EuPdP in P63/mmc by r2SCAN => unit cell volume 123.9 Å³, number of atoms in the cell 6
tetragonal NbAs in I4₁md by r2SCAN => cell volume 140.7 Å³, number of atoms in the cell 8